DFT results

When La$_{2}$PtSi$_{3}$ (#25) is calculated with DFT (PBEsol), the conventional cell volume is 127.8 Å³ and the number of atoms in the cell is 6.

We ran r2SCAN+rVV10 on Si2Se (Imma) and found that its conventional cell volume (12 atoms) is 274.2 Å³.